Simulation summary

At the r²SCAN level, mullite-type Bi2Ga4O9 shows an energy above the convex hull of 0.0 meV atom⁻¹, an E_coh per atom of 4.61 eV/atom, a ρ of 7.14 g/cm^3 and a SOC-corrected formation energy of -1.783 eV/atom.
According to r²SCAN, La8Ag2Au in C2/m, no. 12 has a spectral extent of optical hyperbolicity of 0.00 eV and an average interband contribution to Im(ε) in the 800–2500 nm range of 53.
At the r²SCAN level, HfTa5C4 in C2/m shows an imaginary part of the dielectric constant due to interband transitions at 3 eV of 14 and an imaginary part of the dielectric constant due to interband transitions at 5 eV of 11.
According to PET-OMat-S (machine-learned potential), AuSnSbTe3(010) surface in P21/m, no. 11 (4.3 Å film) has a surface energy of 0.12 J m-2.
At the HSE level, HfV3C4(11-20) surface in R-3m, no. 166 (6.0 Å film) shows a calculated electronic band gap of 0.00 eV.
At the HSE level, S substituting for N (site 2 of 4) in In2NP in P3m1 (1 in 12) shows a calculated HOMO-LUMO gap of 0.000 eV.
At the DFT-LDA level, a tin-for-arsenic substitution (SnAs) in CuGeAsTe in R3m, no. 160 (1 in 7) shows a near-Fermi-level density of states (DOS, window half-width ≈ 0.4 eV) of 0.275 states/eV per atom.
According to r²SCAN, Sc6C2S in P-31m, no. 162 has a scandium 3d density of states at the Fermi energy per eV per scandium atom of 0.92, a carbon 2p density of states at the Fermi energy per eV per carbon atom of 0.098 and a sulfur 3p density of states at the Fermi energy per eV per sulfur atom of 0.015.
According to r2SCAN+rVV10, P42/mnm IrO2 (100) on top of Ia-3 Gd2O3 (110) (remark: this method failed a lab check: work of separation) has a work of separation per unit area of 1.82 J m-2.
According to r²SCAN, MgTi3N4 in R-3m, no. 166 has a mean atomic volume of 9.6 Å³/atom.
According to rVV10, GeH3BCl5PSi in P21/m, no. 11 (at 1 GPa) (remark: doubtful) has a hole conductivity effective mass (directional harmonic mean) of 1.608 m0.
According to HSE, VW3Se5Te3 in P3m1 has a magnetization M of 0.14 μB per atom.
At the r²SCAN level, Nb5P4 in I4/m, no. 87 shows a Nb 4d PDOS per atom integrated over occupied states of 4.3, a band center ε_4d − EF of occupied Nb states of -2.53 eV, a P 3p PDOS per atom integrated over occupied states of 3.5 and a band center ε_3p − EF of occupied P states of -3.46 eV.
According to r²SCAN, Si11As7 in P2/m, no. 10 has a magnetization M of 0.00 μB per atom.
At the r²SCAN level, NaTlF4 in P3121, no. 152 shows an energy above the convex hull of 0.0 meV atom⁻¹, an E_coh per atom of 3.49 eV/atom, a ρ of 6.34 g/cm^3 and a SOC-corrected formation energy of -2.351 eV/atom.
According to r²SCAN, full-Heusler HfMnRh2 has a N(EF) of 0.26 per eV per atom.